First-principles data

ordered Sn$_{0.5}$Ge$_{0.5}$Te (space group Pm) by r²SCAN+rVV10 -> vibrational free energy (50 K) 16 meV/atom, vibrational free energy (100 K) 7 meV/atom, vibrational free energy (200 K) -25 meV/atom, vibrational free energy (298 K) -68 meV/atom, vibrational free energy (600 K) -247 meV/atom, vibrational free energy (1000 K) -544 meV/atom
ScNbO4 (space group C2/m) by r²SCAN -> vibrational free energy (50 K) 70 meV/atom, vibrational free energy (100 K) 69 meV/atom, vibrational free energy (200 K) 61 meV/atom, vibrational free energy (298 K) 47 meV/atom, vibrational free energy (600 K) -35 meV/atom, vibrational free energy (1000 K) -197 meV/atom
Pd2Sc2O7 (space group Fd-3m) by r²SCAN -> vibrational free energy (50 K) 74 meV/atom, vibrational free energy (100 K) 73 meV/atom, vibrational free energy (200 K) 67 meV/atom, vibrational free energy (298 K) 54 meV/atom, vibrational free energy (600 K) -21 meV/atom, vibrational free energy (1000 K) -174 meV/atom
CaIn2P2 (space group R-3m) by r²SCAN+rVV10 -> vibrational free energy (50 K) 34 meV/atom, vibrational free energy (100 K) 30 meV/atom, vibrational free energy (200 K) 11 meV/atom, vibrational free energy (298 K) -18 meV/atom, vibrational free energy (600 K) -149 meV/atom, vibrational free energy (1000 K) -381 meV/atom
YPt$_{2}$B$_{2}$C (space group I4/mmm) by r²SCAN -> vibrational free energy (50 K) 61 meV/atom, vibrational free energy (100 K) 58 meV/atom, vibrational free energy (200 K) 44 meV/atom, vibrational free energy (298 K) 22 meV/atom, vibrational free energy (600 K) -85 meV/atom, vibrational free energy (1000 K) -281 meV/atom
Ca$_{4}$LuO(BO$_{3}$)$_{3}$ (space group Cm) by r²SCAN -> vibrational free energy (50 K) 87 meV/atom, vibrational free energy (100 K) 85 meV/atom, vibrational free energy (200 K) 77 meV/atom, vibrational free energy (298 K) 62 meV/atom, vibrational free energy (600 K) -17 meV/atom, vibrational free energy (1000 K) -174 meV/atom
Ba$_{2}$SrB$_{6}$O$_{12}$ (space group R$\bar{3}$c) by r²SCAN -> vibrational free energy (50 K) 105 meV/atom, vibrational free energy (100 K) 103 meV/atom, vibrational free energy (200 K) 93 meV/atom, vibrational free energy (298 K) 78 meV/atom, vibrational free energy (600 K) 1 meV/atom, vibrational free energy (1000 K) -150 meV/atom
ordered In$_{0.5}$Ga$_{0.5}$N (space group Pmc2$_{1}$) by r²SCAN -> vibrational free energy (50 K) 69 meV/atom, vibrational free energy (100 K) 68 meV/atom, vibrational free energy (200 K) 58 meV/atom, vibrational free energy (298 K) 42 meV/atom, vibrational free energy (600 K) -43 meV/atom, vibrational free energy (1000 K) -211 meV/atom
IrIn$_{3}$ (space group Pnma) by r²SCAN -> vibrational free energy (50 K) 20 meV/atom, vibrational free energy (100 K) 13 meV/atom, vibrational free energy (200 K) -14 meV/atom, vibrational free energy (298 K) -53 meV/atom, vibrational free energy (600 K) -216 meV/atom, vibrational free energy (1000 K) -493 meV/atom
chalcopyrite InGaP2 (space group I-42d) by r²SCAN -> vibrational free energy (50 K) 42 meV/atom, vibrational free energy (100 K) 39 meV/atom, vibrational free energy (200 K) 23 meV/atom, vibrational free energy (298 K) -2 meV/atom, vibrational free energy (600 K) -120 meV/atom, vibrational free energy (1000 K) -334 meV/atom
skutterudite CoAs3 (space group Im-3) by r²SCAN -> vibrational free energy (50 K) 40 meV/atom, vibrational free energy (100 K) 38 meV/atom, vibrational free energy (200 K) 25 meV/atom, vibrational free energy (298 K) 2 meV/atom, vibrational free energy (600 K) -110 meV/atom, vibrational free energy (1000 K) -318 meV/atom
PbSb$_{2}$Te$_{4}$ (space group R$\bar{3}$m) by r²SCAN+rVV10 -> vibrational free energy (50 K) 14 meV/atom, vibrational free energy (100 K) 5 meV/atom, vibrational free energy (200 K) -29 meV/atom, vibrational free energy (298 K) -75 meV/atom, vibrational free energy (600 K) -260 meV/atom, vibrational free energy (1000 K) -566 meV/atom